HSE06 with spin–orbit coupling predicts that CdSnSbAs (space group I212121, no. 24) has a undoped Seebeck coefficient (c, 300 K) of -74 μV/K, a undoped Seebeck coefficient (c, 600 K) of -66 μV/K and a undoped Seebeck coefficient (c, 900 K) of -63 μV/K.